Q: What does r2SCAN give for interstitial chlorine in Hf2V2C3 (C2/m, no. 12)?
A: The Cl binding energy (one added atom) is -1.99 eV, the partial atomic volume of a single added Cl atom is 14.4 Å^3 and the M_tot(host cell + one Cl atom) − M_tot(host cell) is 0.00 Bohr magnetons.

Task: estimate the SevenNet-l3i5 (machine-learned potential) result for Ca2MgRhO6 (R-3, no. 148) (remark: without LO-TO splitting).
Answer: highest optical phonon frequency at Γ 658 cm⁻¹

Q: What does r2SCAN give for Y4Ru2Rh (R-3m, no. 166)?
A: The average Bader charge of Y is 1.45 e, the average Bader charge of Ru is -2.15 e and the average Bader charge of Rh is -1.52 e.

Task: estimate the r2SCAN result for Tl3SrCd2F9 (P-3m1, no. 164).
Answer: average Bader volume of Tl 30.4 Å^3, average Bader volume of Sr 16.8 Å^3, average Bader volume of Cd 13.7 Å^3 and average Bader volume of F 15.8 Å^3

Q: What does LDA give for SrHgSn (P6_3mc, no. 186)?
A: The atomic volume is 27.0 A^3/atom.

Q: What does HSE06 give for Na on Mg's site next to interstitial H in MgO (Fm-3m) (remark: shallow levels aren't counted)?
A: The highest charge state in which the defect is stable is 0 e and the min. stable charge state is -2 e.

Task: estimate the r²SCAN and HSE06 result for plutonium(III) chloride (PuCl3) (P6_3/m, no. 176).
Answer: electronic dielectric constant 3.75, refr. index 1.94, birefringence Δn 0.097, sub-bandgap reflectance 0.102 and electronic dipole polarizability 11.6 Å³ per formula unit

Q: What does r²SCAN+rVV10 with HSE06 band edges give for interstitial hydrogen in ordered W0.5Mo0.5Se2 (Cmm2, no. 35) (remark: further charges may be stable)?
A: The zero-phonon line for hole capture in charge state 0 is 1.02 eV, the relaxation energy for hole capture in charge state 0 is 0.14 eV, the average phonon energy for hole capture in charge state 0 is 37 meV, the lower-bound Huang-Rhys factor for capture of a hole by the defect with charge 0 is 3.7, the classical energy barrier for hole capture by multiphonon emission at charge 0 is 1.39 eV and the PL peak position for radiative hole capture by the 0 charge state is 0.88 eV.

Q: What does r²SCAN+rVV10 give for In4S3 (Pnnm)?
A: The computed band-gap energy is 0.76 eV.

Q: What does r2SCAN give for ZnIn2Se3S (P1, no. 1)?
A: The temperature coefficient of the band gap at 300 K is -0.55 meV/K, the zero-point renormalization of the band gap is -75 meV, the band-gap renormalisation ΔE_g at T = 300 K is -202 meV, the band gap shift ΔE_g at 300 K relative to 0 K is -127 meV and the average electronic contribution to the dielectric constant is 6.60.

Q: What does r²SCAN+rVV10 give for amorphous Zr0.68Hf0.16Y0.16O1.92 (remark: a learned potential made the glass; this method failed its lab check; its conductivities tend to be low)?
A: The thermal conductivity (Allen-Feldman, 600 K) is 1.15 W m⁻¹ K⁻¹.

Task: estimate the r2SCAN result for ZnRhF7 (Imma, no. 74).
Answer: computed smallest valence-to-conduction band separation at the same k-point 0.59 eV

Q: What does HSE06 give for Tl3Ce2BiS6 (C2/m, no. 12)?
A: The computed band-gap energy is 1.83 eV.

Task: estimate the HSE06 result for TiNbGaAl (Pmmm) (+1% biaxial strain in the (100) plane) (remark: doubtful: the k-mesh, or the interpolation on it, may be too coarse).
Answer: electronic density of states near the Fermi level (within about 0.2 eV) 0.422 states/eV per atom

Task: estimate the evGW@r²SCAN result for ScHOSe (P2_1/m, no. 11).
Answer: computed E_g^dir 4.341 eV

Q: What does r²SCAN with HSE06 band edges give for Al on Ge's site in pseudowollastonite-type BaGeO3 (C2/c) (site 4e at 0 0.83 0.25)?
A: The (+/0) level relative to the valence band maximum is 0.63 eV, the (+/0) level's depth below the conduction band minimum is 4.79 eV, the (0/-) level relative to the valence band maximum is 1.55 eV and the (0/-) level's depth below the conduction band minimum is 3.87 eV.

Q: What does PBEsol give for AlB2-type yttrium diboride?
A: The ρλ figure of merit for c-axis transport is 14.24 10⁻¹⁶ Ω m².

Q: What does HISS give for AgCu5(010) (Cmmm, no. 65) (10.9 Å film) (remark: doubtful: it includes the strain energy of another functional's geometry)?
A: The surface formation energy is 1.41 J/m2.

Q: What does r2SCAN give for Ni2PtSb6 (P-31m) (remark: metallic, and in good metals electrons carry most of the heat)?
A: The K/G is 1.53, the longitudinal sound velocity is 4.65 km/s, the transverse sound velocity is 2.75 km/s, the v_m is 3.05 km/s, the Debye temperature θ_D is 324 K and the minimum lattice thermal conductivity is 0.72 W m⁻¹ K⁻¹.

Q: What does r2SCAN give for alpha-cesium fluorosulfinate (Pnma, no. 62)?
A: The electronic dielectric constant is 2.30, the ionic dielectric constant ε_ion is 3.24, the refr. index is 1.52, the birefringence Δn is 0.056, the sub-bandgap reflectance is 0.042 and the electronic dipole polarizability is 7.60 Å³ per formula unit.

Task: estimate the r2SCAN result for bikitaite (LiAlSi2O6·H2O) (P1, no. 1).
Answer: K/G 1.55, longitudinal sound velocity 6.81 km/s, transverse sound velocity 4.01 km/s, v_m 4.44 km/s, Debye temperature θ_D 589 K and minimum lattice thermal conductivity 1.6 W m⁻¹ K⁻¹

Q: What does r2SCAN give for SrAu2Al2 (I4/mmm, no. 139)?
A: The atomic volume is 21.5 A^3/atom.

Task: estimate the r²SCAN, from the optical spectrum result for Ti4SiC2 (Cmcm, no. 63) (wavelength: 633, thickness: 10).
Answer: free-carrier plasma frequency ω_p 2.21 eV

Q: What does r²SCAN+rVV10 give for NiPt2Se6 (C2/m, no. 12) (at 300 K)?
A: The κ-weighted median phonon group velocity for transport along the least conductive direction is 0.90 km/s and the τ_median of heat carriers along the axis of smallest κ is 58 ps.

Q: What does r2SCAN give for Co3Al2Si (P-3m1, no. 164)?
A: The total magnetic moment per atom is 0.24 μB/atom.

Q: What does r2SCAN give for Y2TiRh4P3 (P-4m2, no. 115)?
A: The average Bader volume of Y is 14.4 Å^3, the average Bader volume of Ti is 10.3 Å^3, the average Bader volume of Rh is 18.3 Å^3 and the average Bader volume of P is 16.8 Å^3.

Task: estimate the PBEsol result for Nb3Cr2Mo4 (P-3m1) (on the lattice of Nb3W2Mo4).
Answer: bulk modulus B_0 185 GPa

Q: What does r²SCAN+rVV10 with HSE06 band edges give for cubic TaIr3(110) deposited on tetragonal Bi2O2Se(103) (remark: this method failed a lab check: a barrier's change between two metals on one substrate)?
A: The n-type Schottky barrier height is -0.193 eV and the p-type Schottky barrier height is 1.14 eV.

Task: estimate the r²SCAN + SOC result for electrons in Ag2SiTe3 (Cc, no. 9) (remark: The undoped crystal's own electrons and holes change the coefficient by 10 μV/K or more up to 10¹⁹ per cm³ at 900 K, and the second set's often at heavier doping and lower temperature too. Those values hang on the gap, and on giving electrons and holes the same relaxation time. r2SCAN usually makes a gap too narrow. HSE06 gives these bands a gap of 0.94 eV).
Answer: Seebeck coefficient at 900 K and a carrier concentration of 1e+18 cm⁻³ -262 uV/K, Seebeck coefficient at 900 K and a carrier concentration of 1e+19 cm⁻³ -332 uV/K, Seebeck coefficient at 900 K and a carrier concentration of 1e+20 cm⁻³ -209 uV/K and Seebeck coefficient at 900 K and a carrier concentration of 1e+21 cm⁻³ -89 uV/K

Q: What does r2SCAN give for Nb4N5 (I-4m2, no. 119)?
A: The E_f is -1.21 eV atom⁻¹.

Task: estimate the MACE-MPA-0 (machine-learned potential) result for Zr2PdIrCu2In2 (P-4m2, no. 115).
Answer: atomic volume 17.5 A^3/atom

Q: What does r2SCAN give for K2Mn3S4 (P2/c, no. 13) (at 300 K)?
A: The lattice contribution to the thermal conductivity parallel to a is 0.94 W m⁻¹ K⁻¹, the b-axis lattice thermal conductivity is 1.5 W m⁻¹ K⁻¹ and the lattice thermal conductivity along the c axis is 1.4 W m⁻¹ K⁻¹.